According to r2SCAN meta-GGA, SrCaSn [No. 62] has an averaged Sr self-IFC of 44 N/m, an averaged Ca self-IFC of 63 N/m and an averaged Sn self-IFC of 65 N/m. At the r2SCAN meta-GGA level, HfTa3C4 [No. 221] shows an averaged Hf self-IFC of 336 N/m, an averaged Ta self-IFC of 216 N/m and an averaged C self-IFC of 252 N/m. According to r2SCAN meta-GGA, SrAl2Si2O8 [C2/c] has an averaged Sr self-IFC of 88 N/m, an averaged Al self-IFC of 484 N/m, an averaged Si self-IFC of 776 N/m and an averaged O self-IFC of 348 N/m. At the r2SCAN meta-GGA level, Pr2O2S [P-3m1] shows an averaged Pr self-IFC of 201 N/m, an averaged O self-IFC of 144 N/m and an averaged S self-IFC of 101 N/m. According to r2SCAN meta-GGA, CaMg2P2 [No. 164] has an averaged Ca self-IFC of 70 N/m, an averaged Mg self-IFC of 102 N/m and an averaged P self-IFC of 124 N/m. At the r2SCAN meta-GGA level, AgAlGeS4 [No. 82] shows an averaged Ag self-IFC of 48 N/m, an averaged Al self-IFC of 201 N/m, an averaged Ge self-IFC of 258 N/m and an averaged S self-IFC of 153 N/m. According to r²SCAN+U, YTiSi2O7 [No. 5] has an averaged Y self-IFC of 247 N/m, an averaged Ti self-IFC of 270 N/m, an averaged Si self-IFC of 717 N/m and an averaged O self-IFC of 310 N/m. At the r2SCAN meta-GGA level, V4Fe2Si5 [No. 72] shows an averaged V self-IFC of 198 N/m, an averaged Fe self-IFC of 198 N/m and an averaged Si self-IFC of 205 N/m. According to r2SCAN meta-GGA, scheelite-type praseodymium(III) arsenate has an averaged Pr self-IFC of 209 N/m, an averaged As self-IFC of 757 N/m and an averaged O self-IFC of 254 N/m. At the r2SCAN meta-GGA level, NiInCr4Se8 [No. 216] shows an averaged Ni self-IFC of 80 N/m, an averaged In self-IFC of 148 N/m, an averaged Cr self-IFC of 158 N/m and an averaged Se self-IFC of 137 N/m. At the r²SCAN+rVV10 level, niobium(V) oxybromide (NbOBr3) [No. 113] shows an averaged Nb self-IFC of 367 N/m, an averaged O self-IFC of 226 N/m and an averaged Br self-IFC of 87 N/m. At the r2SCAN meta-GGA level, Ag2Mn2AlS6 [No. 12] shows an averaged Ag self-IFC of 41 N/m, an averaged Mn self-IFC of 151 N/m, an averaged Al self-IFC of 128 N/m and an averaged S self-IFC of 105 N/m. According to r2SCAN meta-GGA, Rb2MnH5 [No. 123] has an averaged Rb self-IFC of 31 N/m, an averaged Mn self-IFC of 235 N/m and an averaged H self-IFC of 51 N/m. According to r²SCAN+rVV10, Sr4OI6 [No. 186] has an averaged Sr self-IFC of 68 N/m, an averaged O self-IFC of 105 N/m and an averaged I self-IFC of 45 N/m. According to r²SCAN+U, trivanadium pentoxide (V3O5) [No. 2] has an averaged V self-IFC of 320 N/m and an averaged O self-IFC of 207 N/m. At the r²SCAN+rVV10 level, Mg2Ga2Se2S3 [No. 164] shows an averaged Mg self-IFC of 82 N/m, an averaged Ga self-IFC of 174 N/m, an averaged Se self-IFC of 137 N/m and an averaged S self-IFC of 130 N/m. At the r²SCAN+U level, βII-lithium manganese orthosilicate shows an averaged Li self-IFC of 81 N/m, an averaged Mn self-IFC of 173 N/m, an averaged Si self-IFC of 722 N/m and an averaged O self-IFC of 278 N/m. According to r²SCAN+U, Ba2CoTeO6 [No. 225] has an averaged Ba self-IFC of 122 N/m, an averaged Co self-IFC of 124 N/m, an averaged Te self-IFC of 696 N/m and an averaged O self-IFC of 172 N/m. According to r²SCAN+U, Fe4O3F5 [No. 63] has an averaged Fe self-IFC of 243 N/m, an averaged O self-IFC of 222 N/m and an averaged F self-IFC of 106 N/m. At the r²SCAN+rVV10 level, KYS2 [R-3m] shows an averaged K self-IFC of 42 N/m, an averaged Y self-IFC of 138 N/m and an averaged S self-IFC of 99 N/m. At the r2SCAN meta-GGA level, Pd5Al3 [No. 55] shows an averaged Pd self-IFC of 134 N/m and an averaged Al self-IFC of 109 N/m. According to r²SCAN+U, BaEr2NiO5 [Immm] has an averaged Ba self-IFC of 91 N/m, an averaged Er self-IFC of 249 N/m, an averaged Ni self-IFC of 266 N/m and an averaged O self-IFC of 162 N/m. At the r2SCAN meta-GGA level, Co3C [Pnma] shows an averaged Co self-IFC of 180 N/m and an averaged C self-IFC of 163 N/m. According to r²SCAN+rVV10, K2NaGaP2 [No. 72] has an averaged K self-IFC of 31 N/m, an averaged Na self-IFC of 51 N/m, an averaged Ga self-IFC of 126 N/m and an averaged P self-IFC of 100 N/m.